First-principles data

Formula & Space group & Functional & Cell volume V [Å³] & Number of formula units Z \\
\hline
Zn₄Cd₂STe₂Se₃ & Cm, monoclinic & r2SCAN & 625.0 & 2 \\